Computed values

When YLaO₃ in R32 is calculated with DFT-PBEsol, the frequency of the lowest Γ-point optical mode (negative values denote imaginary frequencies) is 119.8 cm^-1, the mean κ_lat (T = 300 K) is 5.268 W/(m·K), the lattice thermal conductivity perpendicular to the c axis at room temperature is 5.798 W/(m·K), the c-axis phonon thermal conductivity κph at room temperature is 4.206 W/(m·K) and the isotopically pure lattice thermal conductivity κ_pure at room temperature, averaged over x, y and z is 5.268 W/(m·K).
When N on the O site next to F on the O site in cubic Y₂O₃ in Ia3̄ is calculated with DFT-r2SCAN (remark: F_O–N_O(+5) may not be converged), the metastable (4+/5+) CTL above the VBM is 0.13 eV.
We ran DFT-r2SCAN on ScTi₂Ni₂ in P4/mbm and found that its N(EF) is 0.85 per eV per atom.
When U₂Co₃Al in P6₃/mmc is calculated with DFT-r2SCAN, the bulk modulus B is 148 GPa.
We ran DFT-r2SCAN on Ag₂GeTeO₆ in P3̄1c (at 600 K) and found that its grain-interior phonon thermal conductivity parallel to a at 100 nm grain size is 1.6 W/(m·K), its lattice thermal conductivity along the b axis within a single 100 nm grain is 1.6 W/(m·K) and its κL ∥ c (within one 100 nm grain) is 0.64 W/(m·K).
We ran B3LYP on a neutral In-on-Al antisite (site 2 of 2) in ordered Sc₀.₃₇₅In₀.₃₇₅Al₀.₂₅N in P3m1 (32-atom cell) and found that its calculated widest band gap in the vicinity of the Fermi level is 3.119 eV and its calculated HOMO-LUMO energy gap ΔEHL is 3.119 eV.
When Mn4Co11Ge5 in R-3m is calculated with r2SCAN+DMFT at 600 K with a fixed double counting, paramagnetic, the DMFT spectral gap in the paramagnetic state is 0.0 eV, the maximum DMFT instantaneous local moment √⟨m_z²⟩ is 3.58 μB and the maximum persistent local magnetic moment along one axis in the paramagnetic state (DMFT) is 3.39 μB.
We ran DFT-r2SCAN on BaNi3S3 in P63/m and found that its principal EFG component Vzz at the Ba site is 8.06 ×10²¹ V/m², its asymmetry parameter η of the Ba EFG tensor is 0.00, its absolute value of eQV_zz/h at the barium nucleus is 46.0 MHz, its highest Ba NQR frequency is 23.0 MHz, its principal EFG component Vzz at the Ni site is -4.75 ×10²¹ V/m² and its asymmetry parameter η of the Ni EFG tensor is 0.40.